First-principles data

AlRu₅Ge₄ (P4/mmm) by r²SCAN => volume of the conventional unit cell 135.1 Å³, number of atoms in the cell 10, volume per atom 13.51 Å³
PdCu₂Ge (I-4m2) by r²SCAN => cell volume V 105.5 Å³, number of formula units Z 2
NiCoSi (Pnma) by PET-OMat-S (machine-learned potential) => volume of the unit cell 129.6 Å³, number of atoms in the cell 12
Sn₂Au₂CuAg (Immm) by r²SCAN => conventional cell volume (Z = 2) 230.7 Å³
AuZr₄P (P4/mcc) by GGA-PBEsol => conventional cell volume 229.6 Å³, number of formula units Z 2, volume per atom 19.14 Å³
Zn4HfSnO8 (P2/m) by SevenNet-l3i5 (machine-learned potential) => unit-cell volume (Z = 1) 169.5 Å³
GdO₂H (Pmn2₁) by r²SCAN+rVV10 => unit cell volume (8 atoms) 90.08 Å³, volume per atom 11.26 Å³
Cd₂BeSe₂Te (P3m1) by GGA-PBE => conventional cell volume 164.2 Å³, number of atoms in the cell 6, volume per atom 27.36 Å³